Computed values

r²SCAN+U gives Zn2VO4 (Imma, orthorhombic) a density of states effective mass for electrons of 9.8 m0, an effective density of states in the conduction band at 300 K of 7.7e+20 cm⁻³, a spacing of the two lowest conduction bands in the spin channel of the CBM of 0.00 eV, an effective mass (holes) of 5.5 m0, a density of states effective mass of holes of 11 m0 and a N_v at 300 K of 8.8e+20 cm⁻³. r²SCAN+rVV10 gives CsLiB2Cl8 (R-3, rhombohedral) a density of states effective mass for electrons of 6.9 m0, an effective density of states in the conduction band at 300 K of 4.5e+20 cm⁻³, a spacing of the two lowest CBs of 0.00 eV, an effective mass (holes) of 6.9 m0, a density of states effective mass of holes of 18 m0 and a N_v at 300 K of 1.8e+21 cm⁻³. DFT-r2SCAN predicts that La3YCu2O8 (P4mm, tetragonal) has a density of states effective mass for electrons of 1.5 m0, an effective density of states in the conduction band at 300 K of 4.5e+19 cm⁻³, a spacing of the two lowest conduction bands in the spin channel of the CBM of 0.19 eV, an effective mass (holes) of 0.52 m0, a density of states effective mass of holes of 1.8 m0 and a N_v at 300 K of 6e+19 cm⁻³. DFT-r2SCAN gives CsK2Mg2F7 (I4/mmm, tetragonal) a density of states effective mass for electrons of 0.59 m0, an effective density of states in the conduction band at 300 K of 1.2e+19 cm⁻³, a spacing of the two lowest CBs of 1.68 eV, an effective mass (holes) of 2.4 m0, a density of states effective mass of holes of 8.0 m0 and a N_v at 300 K of 5.7e+20 cm⁻³. r²SCAN+U predicts that AgMnF6 (P-1, triclinic) has a density of states effective mass for electrons of 2.8 m0, an effective density of states in the conduction band at 300 K of 1.2e+20 cm⁻³, a spacing of the two lowest conduction bands in the spin channel of the CBM of 2.15 eV, an energy separation to the opposite-spin conduction band minimum of 2.69 eV, an effective mass (holes) of 12 m0 and a density of states effective mass of holes of 6.9 m0. r²SCAN+rVV10 predicts that C27H33N3O5 (P1, triclinic) has a density of states effective mass for electrons of 5.6 m0, an effective density of states in the conduction band at 300 K of 3.3e+20 cm⁻³, a spacing of the two lowest CBs of 0.34 eV, an effective mass (holes) of 41 m0, a density of states effective mass of holes of 16 m0 and a N_v at 300 K of 1.6e+21 cm⁻³. DFT-r2SCAN gives Zn4Se3S (R3m) a density of states effective mass for electrons of 0.15 m0, an effective density of states in the conduction band at 300 K of 1.4e+18 cm⁻³, a spacing of the two lowest CBs of 1.01 eV, an effective mass (holes) of 0.73 m0, a density of states effective mass of holes of 1.6 m0 and a N_v at 300 K of 5e+19 cm⁻³. r²SCAN+rVV10 predicts that CsRb3K2Sb2 (P3m1, trigonal) has a density of states effective mass for electrons of 0.18 m0, an effective density of states in the conduction band at 300 K of 1.9e+18 cm⁻³, a spacing of the two lowest CBs of 1.87 eV, an effective mass (holes) of 3.0 m0, a density of states effective mass of holes of 6.8 m0 and a N_v at 300 K of 4.4e+20 cm⁻³. DFT-r2SCAN predicts that Mg2SnF6 (P-31m, trigonal) has a density of states effective mass for electrons of 0.84 m0, an effective density of states in the conduction band at 300 K of 1.9e+19 cm⁻³, a spacing of the two lowest CBs of 0.97 eV, an effective mass (holes) of 1.4 m0, a density of states effective mass of holes of 2.2 m0 and a N_v at 300 K of 8.1e+19 cm⁻³. r²SCAN+rVV10 predicts that UHSeI (R3m, rhombohedral) has a density of states effective mass for electrons of 2.5 m0, an effective density of states in the conduction band at 300 K of 1e+20 cm⁻³, a spacing of the two lowest conduction bands in the spin channel of the CBM of 0.77 eV, an energy separation to the opposite-spin conduction band minimum of 1.30 eV, an effective mass (holes) of 7.4 m0 and a density of states effective mass of holes of 8.7 m0. r²SCAN+rVV10 predicts that Fr2KYI6 (Fm-3m, cubic) has a density of states effective mass for electrons of 5.9 m0, an effective density of states in the conduction band at 300 K of 3.6e+20 cm⁻³, a spacing of the two lowest CBs of 0.00 eV, an effective mass (holes) of 1.6 m0, a density of states effective mass of holes of 6.2 m0 and a N_v at 300 K of 3.9e+20 cm⁻³. r²SCAN+U predicts that TiF3 (Cmmm, orthorhombic) has a density of states effective mass for electrons of 3.6 m0, an effective density of states in the conduction band at 300 K of 1.7e+20 cm⁻³, a spacing of the two lowest conduction bands in the spin channel of the CBM of 0.05 eV, an effective mass (holes) of 7.4 m0, a density of states effective mass of holes of 7.1 m0 and a N_v at 300 K of 4.8e+20 cm⁻³. DFT-r2SCAN gives Li6H4O (Cmcm) a density of states effective mass for electrons of 2.3 m0, an effective density of states in the conduction band at 300 K of 8.8e+19 cm⁻³, a spacing of the two lowest CBs of 0.24 eV, an effective mass (holes) of 1.8 m0, a density of states effective mass of holes of 11 m0 and a N_v at 300 K of 9e+20 cm⁻³. r²SCAN+rVV10 predicts that C14H11ClN2OS (P-1) has a density of states effective mass for electrons of 5.9 m0, an effective density of states in the conduction band at 300 K of 3.6e+20 cm⁻³, a spacing of the two lowest CBs of 0.17 eV, an effective mass (holes) of 5.8 m0, a density of states effective mass of holes of 9.5 m0 and a N_v at 300 K of 7.4e+20 cm⁻³. r²SCAN+rVV10 gives C6H3OP (Pnma, orthorhombic) a density of states effective mass for electrons of 1.1 m0, an effective density of states in the conduction band at 300 K of 2.7e+19 cm⁻³, a spacing of the two lowest CBs of 0.39 eV, an effective mass (holes) of 2.9 m0, a density of states effective mass of holes of 3.1 m0 and a N_v at 300 K of 1.4e+20 cm⁻³. r²SCAN+rVV10 gives PdTcBr6 (C2/m, monoclinic) a density of states effective mass for electrons of 1.6 m0, an effective density of states in the conduction band at 300 K of 5e+19 cm⁻³, a spacing of the two lowest conduction bands in the spin channel of the CBM of 0.20 eV, an effective mass (holes) of 2.7 m0, a density of states effective mass of holes of 6.3 m0 and a N_v at 300 K of 4e+20 cm⁻³. r²SCAN+U gives YBiCr2O6 (R3, rhombohedral) a density of states effective mass for electrons of 0.45 m0, an effective density of states in the conduction band at 300 K of 7.5e+18 cm⁻³, a spacing of the two lowest conduction bands in the spin channel of the CBM of 0.84 eV, an energy separation to the opposite-spin conduction band minimum of 0.18 eV, an effective mass (holes) of 4.8 m0 and a density of states effective mass of holes of 7.1 m0. DFT-r2SCAN gives Y4MnOS6 (P63mc, hexagonal) a density of states effective mass for electrons of 3.0 m0, an effective density of states in the conduction band at 300 K of 1.3e+20 cm⁻³, a spacing of the two lowest conduction bands in the spin channel of the CBM of 0.03 eV, an effective mass (holes) of 2.3 m0, a density of states effective mass of holes of 3.8 m0 and a N_v at 300 K of 1.9e+20 cm⁻³. r²SCAN+rVV10 predicts that C3H10Cu2N14 (P-1) has a density of states effective mass for electrons of 12 m0, an effective density of states in the conduction band at 300 K of 1e+21 cm⁻³, a spacing of the two lowest conduction bands in the spin channel of the CBM of 0.04 eV, a density of states effective mass of holes of 15 m0, a N_v at 300 K of 1.5e+21 cm⁻³ and an energy separation to the next valence band of the same spin of 0.00 eV. DFT-r2SCAN predicts that SrCa3Sn4O12 (Pm, monoclinic) has a density of states effective mass for electrons of 0.41 m0, an effective density of states in the conduction band at 300 K of 6.5e+18 cm⁻³, a spacing of the two lowest CBs of 2.56 eV, an effective mass (holes) of 3.6 m0, a density of states effective mass of holes of 4.0 m0 and a N_v at 300 K of 2e+20 cm⁻³. DFT-r2SCAN gives n = 3 Ruddlesden-Popper Ca4Ti3O10 a density of states effective mass for electrons of 1.6 m0, an effective density of states in the conduction band at 300 K of 4.9e+19 cm⁻³, a spacing of the two lowest CBs of 0.00 eV, an effective mass (holes) of 6.4 m0, a density of states effective mass of holes of 14 m0 and a N_v at 300 K of 1.3e+21 cm⁻³. r²SCAN+U gives MnRhVO6 (P-31c, trigonal) a density of states effective mass for electrons of 1.5 m0, an effective density of states in the conduction band at 300 K of 4.7e+19 cm⁻³, a spacing of the two lowest conduction bands in the spin channel of the CBM of 0.04 eV, an effective mass (holes) of 4.1 m0, a density of states effective mass of holes of 8.0 m0 and a N_v at 300 K of 5.6e+20 cm⁻³. r²SCAN+rVV10 gives C10H14MnN4O8 (P-1, triclinic) a density of states effective mass for electrons of 2.4 m0, an effective density of states in the conduction band at 300 K of 9.2e+19 cm⁻³, a spacing of the two lowest conduction bands in the spin channel of the CBM of 0.02 eV, an energy separation to the opposite-spin conduction band minimum of 0.06 eV, an effective mass (holes) of 19 m0 and a density of states effective mass of holes of 10 m0. r²SCAN+rVV10 predicts that Rb2NaScBr6 (I4/m) has a density of states effective mass for electrons of 10 m0, an effective density of states in the conduction band at 300 K of 8.2e+20 cm⁻³, a spacing of the two lowest CBs of 0.00 eV, an effective mass (holes) of 2.1 m0, a density of states effective mass of holes of 7.2 m0 and a N_v at 300 K of 4.9e+20 cm⁻³. r²SCAN+rVV10 gives Cu2SnCl6 (R-3, rhombohedral) a density of states effective mass for electrons of 0.50 m0, an effective density of states in the conduction band at 300 K of 8.8e+18 cm⁻³, a spacing of the two lowest CBs of 3.24 eV, an effective mass (holes) of 4.7 m0, a density of states effective mass of holes of 10 m0 and a N_v at 300 K of 8.4e+20 cm⁻³. DFT-r2SCAN predicts that Rb2CrTe3O12 (R-3m, rhombohedral) has a density of states effective mass for electrons of 2.1 m0, an effective density of states in the conduction band at 300 K of 7.9e+19 cm⁻³, a spacing of the two lowest conduction bands in the spin channel of the CBM of 1.35 eV, an effective mass (holes) of 4.8 m0, a density of states effective mass of holes of 4.7 m0 and a N_v at 300 K of 2.5e+20 cm⁻³. DFT-r2SCAN gives Na3Lu(CO3)3 (Ama2, orthorhombic) a density of states effective mass for electrons of 0.77 m0, an effective density of states in the conduction band at 300 K of 1.7e+19 cm⁻³, a spacing of the two lowest CBs of 0.26 eV, an effective mass (holes) of 3.3 m0, a density of states effective mass of holes of 3.6 m0 and a N_v at 300 K of 1.7e+20 cm⁻³. DFT-r2SCAN gives RbSbO2 (C2/c) a density of states effective mass for electrons of 1.1 m0, an effective density of states in the conduction band at 300 K of 2.8e+19 cm⁻³, a spacing of the two lowest CBs of 1.44 eV, an effective mass (holes) of 2.9 m0, a density of states effective mass of holes of 7.0 m0 and a N_v at 300 K of 4.7e+20 cm⁻³. r²SCAN+rVV10 predicts that C18H30CdN4O6S2 (P-1, triclinic) has a density of states effective mass for electrons of 15 m0, an effective density of states in the conduction band at 300 K of 1.4e+21 cm⁻³, a spacing of the two lowest CBs of 0.86 eV, an effective mass (holes) of 11 m0, a density of states effective mass of holes of 11 m0 and a N_v at 300 K of 8.7e+20 cm⁻³. r²SCAN+rVV10 predicts that Rb2PoBr6 (I4/m, tetragonal) has a density of states effective mass for electrons of 1.4 m0, an effective density of states in the conduction band at 300 K of 4.4e+19 cm⁻³, a spacing of the two lowest CBs of 0.76 eV, an effective mass (holes) of 1.9 m0, a density of states effective mass of holes of 4.0 m0 and a N_v at 300 K of 2e+20 cm⁻³. DFT-r2SCAN predicts that Na3LiZr3Se8 (R-3m, rhombohedral) has a density of states effective mass for electrons of 2.2 m0, an effective density of states in the conduction band at 300 K of 8.2e+19 cm⁻³, a spacing of the two lowest CBs of 0.00 eV, an effective mass (holes) of 0.97 m0, a density of states effective mass of holes of 2.3 m0 and a N_v at 300 K of 8.9e+19 cm⁻³. DFT-r2SCAN gives AgH3C5O3S (P-1, triclinic) a density of states effective mass for electrons of 5.5 m0, an effective density of states in the conduction band at 300 K of 3.2e+20 cm⁻³, a spacing of the two lowest CBs of 0.77 eV, an effective mass (holes) of 3.0 m0, a density of states effective mass of holes of 3.7 m0 and a N_v at 300 K of 1.8e+20 cm⁻³.